* rhombohedral In₄MnCdS₈ in R3m, No. 160: r²SCAN+rVV10 largest site-resolved magnetic moment 4.32 Bohr magnetons, saturation magnetisation μ_0M_s 0.00 T, ferromagnetic stabilization energy relative to the lowest competing magnetic order -13 meV per magnetic atom
* trigonal FeNiNaO₃ in P3m1, No. 156: r2SCAN meta-GGA (remark: the magnetic order is undecided) largest site-resolved magnetic moment 3.83 Bohr magnetons, saturation magnetisation μ_0M_s 0.00 T, ferromagnetic stabilization energy relative to the lowest competing magnetic order -57.6 meV per magnetic atom
* monoclinic Fe₄Ni₄Ge₃O₁₆ in Pm, No. 6: r2SCAN meta-GGA (remark: the magnetic order is undecided) largest site-resolved magnetic moment 3.88 Bohr magnetons, saturation magnetisation μ_0M_s 0.75 T, ferromagnetic stabilization energy relative to the lowest competing magnetic order -124 meV per magnetic atom
* hexagonal Co₂Fe₃Lu in P6/mmm, No. 191: DFT (PBE) largest site-resolved magnetic moment 2.48 Bohr magnetons, saturation magnetisation μ_0M_s 1.38 T, Fermi-level spin polarization magnitude 64 %, ferromagnetic stabilization energy relative to the lowest competing magnetic order 70 meV per magnetic atom